MoPZr (P4/nmm) by PBEsol with the coupling to phonons -> Sommerfeld coefficient γ 5.28 mJ/(mol K²)
AlInN<sub>2</sub> (Pna2<sub>1</sub>), N antisite on the Al site (NAl) by r²SCAN with HSE06 band edges -> transition level above valence band (+2/+1) 0.95 eV, transition level below conduction band (+2/+1) 1.83 eV, transition level above valence band (+1/0) 2.57 eV, transition level below conduction band (+1/0) 0.21 eV
In7Te10 (R32), (10-11) surface, ending in InTe1.5 (out of In2Te2) over Te, from the bulk band edges by HSE -> surface electron affinity 3.98 eV
Al<sub>2</sub>C<sub>2</sub>La (P-3m1) by r²SCAN -> field gradient Vzz (La) -20.0 ×10²¹ V/m², field gradient's asymmetry (La) 0.00, quadrupole coupling size (La) 99.6 MHz, highest NQR line (La) 21.3 MHz, field gradient Vzz (Al) 0.72 ×10²¹ V/m², field gradient's asymmetry (Al) 0.00